Computed values

PET-OMat-S (machine-learned potential) predicts that Tl2TaCl6 (space group P-3m1) has a cell volume of 278.9 Å³ and a number of formula units Z of 1.

HSE06+D3 gives Bi2In2GaSbSe9 (space group #8) a cell volume (30 atoms) of 802.6 Å³.

r2SCAN predicts that ScPdAg (space group #63) has a cell volume of 210.1 Å³ and a number of formula units Z of 4.

PBEsol gives TlCu3S2 (space group #12) a cell volume (Z = 4) of 413.1 Å³.

LDA predicts that WTa3Se4Te4 (space group #156) has a cell volume (12 atoms) of 268.4 Å³.

PBE predicts that wurtzite ZnS has a cell volume (4 atoms) of 80.56 Å³ and a volume per atom of 20.14 Å³.

r2SCAN predicts that Ba3LaCuAs4 (space group #7) has a cell volume of 2271 Å³ and a number of atoms in the cell of 72.

r²SCAN+rVV10 predicts that PtF5 (space group P21/c) has a cell volume of 601.0 Å³, a number of atoms in the cell of 48 and a volume per atom of 12.52 Å³.

r2SCAN gives Ga2Sc3N5 (space group #12) a cell volume of 214.9 Å³ and a number of formula units Z of 2.

r²SCAN+SOC gives Sr2MgAg (space group #160) a cell volume (hexagonal axes, Z = 3) of 466.3 Å³.

r2SCAN gives SnAs3 (space group R-3m) a cell volume (hexagonal axes, 24 atoms) of 585.8 Å³ and a volume per atom of 24.41 Å³.

SevenNet-l3i5 (machine-learned potential) gives cubic LaTiO3 a cell volume (Z = 1) of 62.01 Å³.

PBEsol gives CO2 (space group P21/c) a cell volume (Z = 24) of 612.2 Å³.

r²SCAN+D4 predicts that Hf2GeTe2 (space group #194) has a cell volume (Z = 2) of 265.0 Å³ and a volume per atom of 26.50 Å³.

r2SCAN predicts that BaSnO3 (space group C2/m) has a cell volume of 333.4 Å³ and a number of atoms in the cell of 20.

r²SCAN+U predicts that TiV2O4 (space group #227) has a cell volume (56 atoms) of 618.8 Å³.

r²SCAN+rVV10 predicts that PbSn2S3 (space group #71) has a cell volume (12 atoms) of 297.7 Å³.

MACE-MPA-0 (machine-learned potential) predicts that TaWMo2Si2Ge6 (space group #44) has a cell volume of 364.6 Å³ and a number of atoms in the cell of 24.

PBEsol gives LaSc2In3 (space group #123) a cell volume of 144.6 Å³ and a number of atoms in the cell of 6.

r2SCAN predicts that TaCoRuAl5 (space group #25) has a cell volume (Z = 1) of 113.3 Å³.

r2SCAN predicts that Tl2PaOs3O12 (space group #166) has a cell volume (hexagonal axes) of 841.3 Å³, a number of formula units Z of 3 and a volume per atom of 15.58 Å³.

r2SCAN gives ZrGe (space group Pnma) a cell volume of 150.5 Å³ and a number of formula units Z of 4.

r²SCAN+rVV10 predicts that Rb6Tl8O6Te (space group #148) has a cell volume (hexagonal axes) of 1740 Å³, a number of formula units Z of 3 and a volume per atom of 27.62 Å³.

CHGNet 0.3.0 (machine-learned potential) gives SrFeOTe (space group #63) (remark: doubtful: it relaxed to a cell whose proportions differ from the given one's by over 8%) a cell volume (16 atoms) of 396.1 Å³.

r²SCAN+rVV10 predicts that Tl2Te (space group #15) has a cell volume of 4374 Å³ and a number of atoms in the cell of 132.

PBEsol predicts that CoNi4Ru3 (space group #35) has a cell volume (16 atoms) of 184.7 Å³.

r2SCAN predicts that Sc5Co2Bi (space group #140) has a cell volume (Z = 4) of 663.4 Å³.

LDA gives SnGeSeTe (space group #6) a cell volume of 203.3 Å³ and a number of formula units Z of 2.

r²SCAN+rVV10 predicts that Ag has a cell volume of 67.76 Å³, a number of atoms in the cell of 4 and a volume per atom of 16.94 Å³.

r²SCAN+rVV10 predicts that Sr8VMn15Sb16 (space group #8) has a cell volume of 2218 Å³, a number of formula units Z of 2 and a volume per atom of 27.72 Å³.

r²SCAN+rVV10 predicts that GaPSiSe (space group P3m1) has a cell volume (Z = 1) of 89.99 Å³.

r²SCAN0 gives Mg31TiO32 (space group #221) a cell volume of 586.2 Å³ and a number of formula units Z of 1.